LaCrAsO(1 0 0) surface in P4/nmm, outermost layer LaCrAsO, subsurface LaCrAsO; r2SCAN; azimuthally averaged tensile surface stress -0.5 N/m